Calculated properties

We ran r2SCAN meta-GGA on Sc$_{6}$AlSn intermetallic (P4/mmm) and found that its d$_{NN}$(Sc–Al) is 3.14 Å, its Sc–Sc nearest-neighbor distance is 3.14 Å and its d$_{NN}$(Sc–Sn) is 3.17 Å.
When the calcium tin fluoride Ca$_{2}$SnF$_{8}$ (C2/m) ([010]–[001] shear strain: +1.5%) is calculated with r2SCAN meta-GGA (remark: without LO-TO splitting), the maximum zone-center phonon frequency (no LO-TO splitting) is 626 cm⁻¹.
We ran GGA-PBEsol on In$_{2}$B$_{3}$AsSb$_{4}$ (R3m) and found that its mean atomic volume is 22.6 Å³/atom.
When Hf6CoAs2 (P-62m) is calculated with r2SCAN meta-GGA, the elastic stiffness constant C$_{11}$ is 255 GPa, the elastic stiffness constant C$_{12}$ is 97.4 GPa, the elastic stiffness constant C$_{13}$ is 93.6 GPa, the elastic stiffness constant C$_{33}$ is 237 GPa and the elastic stiffness constant C$_{44}$ is 106 GPa.
When FeAs4 (C2/m) (at 300 K) is calculated with r2SCAN meta-GGA, the phonon frequency below which 50% of the heat is carried for a grain size of 100 nm is 113 cm⁻¹ and the phonon frequency below which 90% of the heat is carried for a grain size of 100 nm is 221 cm⁻¹.
When free carriers (electrons) in BaBF$_{10}$P (P-62m) is calculated with r²SCAN + SOC, the thermopower at room temperature for a doping level of 1e+18 cm⁻³ is -436 μV/K, the thermopower at room temperature for a doping level of 1e+19 cm⁻³ is -242 μV/K and the thermopower at room temperature for a doping level of 1e+20 cm⁻³ is -85 μV/K.
We ran r²SCAN+rVV10 on Mo$_{2}$C(111) on Sr$_{4}$As$_{2}$O(001) (remark: this method failed a lab check: work of separation) and found that its W$_{sep}$ is 1.72 J/m².
When the yttrium chromium iridium oxide YCrIrO$_{6}$ (P-31c) is calculated with r2SCAN meta-GGA, the Curie-Weiss temperature θ$_{CW}$ is -779 K.